rigid-ion Morse (force field) run on BaCaTi2O6 (P4mm, No. 99) (remark: doubtful: it relaxed to a cell whose proportions differ from the given one's by over 8%) finished: cell volume V = 121.2 Å³, number of formula units Z = 1